First-principles data

compound & space group & functional & result \\
\hline
TaB2F8 & C2/m & r²SCAN+D3(BJ) & conventional cell volume 300.7 Å³; number of atoms in the cell 22 \\
AlIn3As4 & P3m1 & r²SCAN & volume of the unit cell 216.1 Å³; number of formula units Z 1 \\
B1 zinc monoxide & - & LDA & volume of the unit cell 75.04 Å³; number of atoms in the cell 8 \\
Ni7Ta & P-6m2 & r²SCAN & unit-cell volume 89.89 Å³; number of formula units Z 1; volume per atom 11.24 Å³ \\
Zn5S3Te2 & Imm2 & PET-OMat-S (machine-learned potential) & cell volume V 472.2 Å³; number of formula units Z 2 \\
η-Cu2In & P63/mmc & PBE & unit cell volume (6 atoms) 93.32 Å³ \\
Ru2CuSc3 & P-3m1 & PBE & unit-cell volume (Z = 1) 100.4 Å³ \\
IrMo3Ta6 & P21/m & r²SCAN & unit cell volume 334.8 Å³; number of formula units Z 2; volume per atom 16.74 Å³ \\
Na2SiB3 & R-3m & r²SCAN & cell volume V (hexagonal axes, 36 atoms) 530.3 Å³; volume per atom 14.73 Å³ \\
Ga4Te3Se & P-6m2 & r²SCAN+D3(BJ) & conventional cell volume 463.6 Å³; number of formula units Z 2; volume per atom 28.98 Å³ \\
Zn2PbI6 & R3m & LDA & cell volume V (hexagonal axes) 869.5 Å³; number of atoms in the cell 27; volume per atom 32.20 Å³ \\
Ag2BaP2 & I4/mmm & optB88-vdW & volume of the unit cell (10 atoms) 216.7 Å³ \\
TaZrMg & Cmme & r²SCAN & cell volume V 250.5 Å³; number of formula units Z 4 \\
YO2 & I41/amd & MACE-MPA-0 (machine-learned potential) & volume of the unit cell (12 atoms) 223.3 Å³ \\
dizinc stannate & Pbam & PBE & unit cell volume (14 atoms) 169.4 Å³ \\
Cu2YAl & Fm-3m & WC & cell volume V (16 atoms) 259.0 Å³ \\